Compound, Space group, Functional, Result
half-Heusler SnAuSc, -, DFT (r2SCAN), volume of the conventional unit cell (12 atoms) 270.1 Å³
Sn6S2PoTe3, C2/m, DFT (r2SCAN), volume of the conventional unit cell (24 atoms) 727.0 Å³
monoclinic V6C5, C2/m, DFT (r2SCAN), volume of the conventional unit cell 213.2 Å³; number of formula units Z 2
ordered Mg0.5Zn0.5S, R-3m, PET-MAD-S 1.6 (machine-learned potential), volume of the conventional unit cell (hexagonal axes) 203.9 Å³; number of atoms in the cell 12